DFT results

crystal	symmetry	system	method	result
CaC$_{2}$S$_{2}$O$_{6}$F$_{6}$	R$\bar{3}$	-	r2SCAN+rVV10	average on-site IFC (Ca) 147 N/m; average on-site IFC (C) 772 N/m; average on-site IFC (S) 1260 N/m; average on-site IFC (O) 389 N/m; average on-site IFC (F) 281 N/m
CaTiSe3	P63/mmc	-	r2SCAN+rVV10	atomic volume 23.7 Å³/atom
Fr$_{2}$NaCmBr$_{6}$	Fm$\bar{3}$m	-	r2SCAN+rVV10	total magnetic moment 7 μB per formula unit; saturation magnetisation μ_0M_s 0.22 T
Zn$_{2}$SrAs$_{2}$	P$\bar{3}$m1	La$_{Sr}$	r2SCAN with HSE06 band edges	(0/+) charge transition level above the VBM 1.14 eV; (0/+) charge transition level below the CBM 0.01 eV